| formula | symmetry | functional | maximum thickness-shear-mode (TSM) coupling coefficient k² [%] | largest thin-film piezoelectric coefficient e31,f [C m⁻²] | maximum energy harvesting figure of merit [GPa] |
|---|---|---|---|---|---|
| Cu₂CoSiS₄ | I4̄2m | r2SCAN and PBEsol+U | 0.7 | 0.20 | 0.4 |